Calculated properties

Within r²SCAN, ilmenite-type CuVO₃ (space group R3̄) is found to have a highest mode slope of 1.6 cm-1/GPa, a highest mode Gruneisen parameter of 0.37, a least Gruneisen parameter of modes from 50 cm-1 of 0.37 and a bulk modulus of 164 GPa.

Within r²SCAN+U, In₃V₂F₉ (space group R3̄c) is found to have a hole mass (in the ab plane) of 37 m_e and a hole mass (along c) of 42 m_e.

Cu as a dilute alloying solute in Zr₉C₂N₄ (space group P3̄c1) was studied in r²SCAN, where its heat of solution of Cu equals 0.82 eV, its heat of solution of Cu at saturation equals 1.23 eV, its change of volume by one atom of Cu equals 11.9 Å³ and its excess of the heat at saturation over that from the element equals 0.41 eV.

Within r²SCAN+rVV10 with HSE06 band edges, Fm-3m SrS(100) on F-43m BAs(100) is found to have a valence offset (film less substrate) of -1.75 eV and a conduction offset (film less substrate) of -0.0912 eV.

Ca₅YMg₆ (space group Immm) was studied in r²SCAN, where its interband ε2 (3 eV) equals 7.3 and its interband ε2 (5 eV) equals 2.4.

Within r²SCAN, Ta₂Ni₃Ge (space group P6₃/mmc) is found to have a unscreened plasma energy of free electrons of 3.31 eV, a least unscreened plasma energy over polarisations of 2.81 eV, a lowest plasmon of 20.99 eV, a plasmonic quality −ε1/ε2 at 633 nm of 0.00, a sunlight absorbed by an opaque piece of 41 % and a daylight through a 10 nm film of 22 %.

Within r²SCAN+rVV10, Pnma TiB(001) on Pnma PbBr2(101) is found to have a shortest distance across of 2.45 Å and an interface dipole of -0.44 eV.

Within r²SCAN+rVV10, Cs₂NbI₄Br₂ (space group I4/mmm) is found to have a field gradient Vzz (Cs) of -1.87 ×10²¹ V/m², a field gradient's asymmetry (Cs) of 0.00, a quadrupole coupling size (Cs) of 0.155 MHz, a highest NQR line (Cs) of 0.033 MHz, a field gradient Vzz (Nb) of 7.07 ×10²¹ V/m² and a field gradient's asymmetry (Nb) of 0.00.

Sr₂PaO₄ (space group Pbam) was studied in r²SCAN, where its electron density of states mass equals 0.68 m_e, its effective density of conduction states at 300 K equals 1.4e+19 per cm³, its distance to the next conduction band of its spin equals 0.33 eV, its hole mass equals 43 m_e, its hole density of states mass equals 33 m_e and its effective density of valence states at 300 K equals 4.7e+21 per cm³.

Within HSE06, Na3Ni2OsO6 (space group C2/m) is found to have a calculated band gap of 2.5 eV.

Within r²SCAN, La₂Cu₄AlSn₃ (space group P4̄m2) is found to have a states at the Fermi level per eV per atom of its element (La 5d) of 0.67, a states at the Fermi level per eV per atom of its element (La 4f) of 0.091, a states at the Fermi level per eV per atom of its element (Cu 3d) of 0.12, a states at the Fermi level per eV per atom of its element (Al 3p) of 0.35, a states at the Fermi level per eV per atom of its element (Sn 5s) of 0.026 and a states at the Fermi level per eV per atom of its element (Sn 5p) of 0.37.

Ni₂IrPt₂ (space group R3̄m) was studied in r²SCAN, where its shear modulus equals 93.4 GPa, its Young's modulus equals 250 GPa, its Poisson ratio equals 0.34, its density equals 17.2 g/cm³, its hydrostatic bulk modulus equals 258 GPa and its universal anisotropy index equals 0.63.

Within r²SCAN, Rh₄Ni₃PtGe₄ (space group P4̄3m) (pressurized to 9 GPa) is found to have a density of states within about 0.4 eV of the Fermi level of 0.411 states/eV per atom.

Within r²SCAN+rVV10, non-crystalline Si₀.₀₅P₀.₁₅Te₀.₅S₀.₃ (remark: a learned potential made the glass; the alloy has partly unmixed; this method failed its lab check; its conductivities tend to be low) is found to have a Allen-Feldman thermal conductivity at 300 K of 0.141 W/(m K) and a thermal diffusivity at 300 K of 0.117 mm²/s.

La₂Mg₁₅Zn₂ (space group R3̄m) was studied in r²SCAN, where its electrons per atom (filled shells, La 5d) equals 3.1, its band centre from the Fermi level (filled shells, La 5d) equals -1.21 eV, its electrons per atom (filled shells, La 4f) equals 0.1, its band centre from the Fermi level (filled shells, La 4f) equals -0.83 eV, its electrons per atom (filled shells, Zn 3d) equals 10 and its band centre from the Fermi level (filled shells, Zn 3d) equals -7.06 eV.

Within r²SCAN, BaCu₃Ga₂ (space group Cmcm) is found to have a plasma frequency of 3.35 eV, a rms Fermi velocity of 4.23 ×10⁵ m/s, a resistivity times mean free path of 20.6 ×10⁻¹⁶ Ω m², a lowest plasma frequency of 2.82 eV, a highest plasma frequency of 4.06 eV and a resistivity times mean free path along best axis of 15.7 ×10⁻¹⁶ Ω m².

Within r²SCAN, Ti₃Al₇ (space group C2/m) is found to have a nearest neighbours (Al–Al) of 2.71 Å and a nearest neighbours (Ti–Al) of 2.72 Å.

Sr4Al6O12Se (space group I-43m) was studied in r²SCAN, where its highest phonon frequency equals 949 cm-1, its mean phonon frequency equals 400 cm-1, its Debye temperature of the mean phonon frequency equals 767 K, its widest phonon gap equals 102 cm-1, its zero point energy equals 74.4 meV/atom and its isochoric specific heat at 298 K equals 0.528 J/(g K).

CsRbSbF₅ (space group Cmcm) was studied in r²SCAN, where its mean Bader basin volume (Cs) equals 33.3 Å³, its mean Bader basin volume (Rb) equals 26.7 Å³, its mean Bader basin volume (Sb) equals 20.7 Å³ and its mean Bader basin volume (F) equals 16.4 Å³.

Within r²SCAN, BaRh₂In₂ (space group Fddd) is found to have an interband ε2 (0.5 eV) of 54, an interband ε2 (0.75 eV) of 41, an interband ε2 (1 eV) of 34, an interband ε2 (1.25 eV) of 30, an interband ε2 (1.5 eV) of 26 and an interband ε2 (2 eV) of 15.

BaCr₂S₄ (space group Pmmn) was studied in r²SCAN, where its vibrational free energy (50 K) equals 41 meV/atom, its vibrational free energy (100 K) equals 38 meV/atom, its vibrational free energy (200 K) equals 24 meV/atom, its vibrational free energy (298 K) equals 0.0 meV/atom, its vibrational free energy (600 K) equals -114 meV/atom and its vibrational free energy (1000 K) equals -324 meV/atom.

Within r²SCAN with spin–orbit coupling, ScFe₃Co₈Ga₄ (space group R3̄m) is found to have an orbital moments (spins along c, Sc) of -0.002 μB.

Within PBEsol+SOC, Ba₂SrRuS₆ (space group R3̄) is found to have a net moment of 0.3 μB per atom.

W₂MoCo₃ (space group Pmm2) (pressurized to 3 GPa) was studied in PBEsol, where its volume equals 13 Å³ per atom.